| compound | space group | functional | result | experiment |
|---|---|---|---|---|
| V5C2 | C2/c | DFT-r2SCAN | energy above hull 42 meV/atom; cohesive energy 5.96 eV/atom; states at Fermi level 0.39 per eV per atom; unenhanced Sommerfeld coefficient 6.44 mJ/(mol K²); density 6.25 g/cm³ | - |
| hexagonal IrZn15 | P-6m2 | DFT-r2SCAN | energy above hull 28 meV/atom; cohesive energy 1.90 eV/atom; states at Fermi level 0.21 per eV per atom; unenhanced Sommerfeld coefficient 7.7 mJ/(mol K²); density 8.75 g/cm³; formation energy with spin-orbit coupling -0.076 eV/atom | - |
| orthorhombic Ca2YTe3 | Immm | r2SCAN+rVV10 | energy above hull 29 meV/atom; cohesive energy 4.50 eV/atom; states at Fermi level 0.35 per eV per atom; unenhanced Sommerfeld coefficient 4.92 mJ/(mol K²); density 5.00 g/cm³; formation energy with spin-orbit coupling -1.773 eV/atom | - |
| alpha-manganese arsenide (MnAs) | P6_3/mmc | DFT-r2SCAN | energy above hull 0.0 meV/atom; cohesive energy 3.50 eV/atom; states at Fermi level 0.40 per eV per atom; unenhanced Sommerfeld coefficient 1.88 mJ/(mol K²); density 6.21 g/cm³ | density 6.18 g/cm³ |
| monoclinic Ba4Ag3Au | Pm | DFT-r2SCAN | energy above hull 0.0 meV/atom; cohesive energy 2.92 eV/atom; states at Fermi level 0.64 per eV per atom; unenhanced Sommerfeld coefficient 12.16 mJ/(mol K²); density 6.27 g/cm³; formation energy with spin-orbit coupling -0.397 eV/atom | - |
| V4GeC2 | Cmcm | DFT-r2SCAN | energy above hull 35 meV/atom; cohesive energy 5.95 eV/atom; states at Fermi level 0.59 per eV per atom; unenhanced Sommerfeld coefficient 9.73 mJ/(mol K²); density 6.39 g/cm³ | - |
| orthorhombic BaCrTe3 | Pbcm | r2SCAN+rVV10 | energy above hull 66 meV/atom; cohesive energy 3.71 eV/atom; states at Fermi level 0.19 per eV per atom; unenhanced Sommerfeld coefficient 2.25 mJ/(mol K²); density 6.20 g/cm³; formation energy with spin-orbit coupling -1.010 eV/atom | - |
| MgAg4Al2 | R-3m | DFT-r2SCAN | energy above hull 73 meV/atom; cohesive energy 2.95 eV/atom; states at Fermi level 0.26 per eV per atom; unenhanced Sommerfeld coefficient 4.27 mJ/(mol K²); density 6.85 g/cm³ | - |